At the rev-vdW-DF2 level, a sheet of magnesium vanadium bromide (Mg₂VBr₆) (No. 12) (1 ML) shows an E_vac − E_VBM of 4.89 eV.

At the HISS level, the (010) surface of GdSeO3Cl (Pnma) (7.0 Å film) shows an E_vac − E_VBM of 8.72 eV.

According to DFT (r2SCAN), the (001) surface of CuHg2InSe4 (I-42m) has an E_vac − E_VBM of 4.99 eV.

According to hybrid DFT (HSE06), the (001) surface of KBrO4 (Pnma) (ending in O over O and K, from the bulk band edges) has an E_vac − E_VBM of 9.22 eV.

According to DFT (r2SCAN), the (101̄1) surface plane of 2H-AgGaO₂ (No. 194) (outermost layer half a layer of Ga, subsurface O, from the bulk band edges) has an E_vac − E_VBM of 5.15 eV.

At the DFT (r2SCAN) level, the (001) surface plane of calcium nitride (CaN) (No. 12) (outermost layer Ca, subsurface N, from the bulk band edges) shows an E_vac − E_VBM of 1.81 eV.

According to DFT (r2SCAN), the (11-1) surface of fergusonite LuNbO4 (C2/c) (ending in O over Lu, from the bulk band edges) has an E_vac − E_VBM of 6.05 eV.

According to DFT (r2SCAN), the (0001) surface plane of calcium silver iodide (CaAgI₃) (No. 148) has an E_vac − E_VBM of 6.60 eV.

According to hybrid DFT (HSE06), the (101) surface of stannite Cu2HgSiTe4 (I-42m) (ending in half a plane of Hg over Te, from the bulk band edges) has an E_vac − E_VBM of 4.91 eV.

At the DFT (r2SCAN) level, the (100) surface plane of cubic BaTiO₃ (No. 221) (outermost layer half a layer of TiO₂, subsurface BaO, from the bulk band edges) shows an E_vac − E_VBM of 6.11 eV.

According to hybrid DFT (HSE06), the (100) surface plane of lead titanium oxide (PbTi₃O₇) (No. 11) (outermost layer half a layer of Pb, subsurface O, from the bulk band edges) has an E_vac − E_VBM of 6.00 eV.

At the r2SCAN+U+rVV10 level, the (113̄) surface plane of orthorhombic LaVO₃ shows an E_vac − E_VBM of 4.10 eV.

At the hybrid DFT (HSE06) level, the (102) surface of Cd2TeSe (I-42d) (ending in Cd over Cd2Te2Se2, from the bulk band edges) shows an E_vac − E_VBM of 5.95 eV.

According to hybrid DFT (HSE06), the (110) surface plane of SiO₂ (No. 9) (outermost layer O, subsurface SiO, from the bulk band edges) has an E_vac − E_VBM of 11.99 eV. Experimentally, SiO2 (amorphous) has a surface ionisation energy of 9.4 eV.

At the DFT (r2SCAN) level, the (010) surface plane of CuCo₃(PO₄)₄ (No. 6) (outermost layer O, subsurface O and CuCoP₂O₄, from the bulk band edges) shows an E_vac − E_VBM of 8.32 eV.

According to hybrid DFT (HSE06), the (102) surface plane of Ca₂AgFeO₃Se (No. 129) (outermost layer half a layer of O, subsurface Fe, half a layer of O and Ca, from the bulk band edges) has an E_vac − E_VBM of 4.69 eV.

According to r2SCAN+U, the (001) surface plane of double perovskite Ca₂MnWO₆ (outermost layer O, subsurface 2 Ca, from the bulk band edges) has an E_vac − E_VBM of 3.62 eV.

According to hybrid DFT (HSE06), the (010) surface plane of Mn(SeO₃)₂ (No. 14) (outermost layer O, subsurface O, Se, O and Mn, from the bulk band edges) has an E_vac − E_VBM of 10.23 eV.

At the r2SCAN+rVV10 level, the (101) surface plane of AgCuCdGeSe₄ (No. 82) (outermost layer half a layer of Cd, subsurface Se, from the bulk band edges) shows an E_vac − E_VBM of 5.11 eV.

According to DFT (r2SCAN), the (011) surface plane of low-cristobalite GaPO₄ has an E_vac − E_VBM of 8.23 eV.

According to hybrid DFT (HSE06), the (101) surface of Ca2Bi (I4/mmm) (ending in half a plane of Ca over Ca and Bi, from the bulk band edges) has an E_vac − E_VBM of 2.85 eV.

At the DFT (r2SCAN) level, the (20-25) surface of Ca2Ti3O8 (R-3m) shows an E_vac − E_VBM of 5.26 eV.

According to hybrid DFT (HSE06), the (101̄1) surface plane of MnPSe₃ (No. 148) (outermost layer Se, subsurface Mn, Se, Se and P, from the bulk band edges) has an E_vac − E_VBM of 5.73 eV.

According to r2SCAN+rVV10, the (102̄) surface plane of As₂S₅ (No. 14) has an E_vac − E_VBM of 5.73 eV.